We ran HSE06+D3 on rhombohedral Pb₃Bi₂Po₂S₄ (space group R3̄m, #166) and found that its formation enthalpy is -0.44 eV atom⁻¹.

When rhombohedral YGaF₆ (space group R3̄, #148) is calculated with GGA-PBEsol, the formation enthalpy is -3.38 eV atom⁻¹.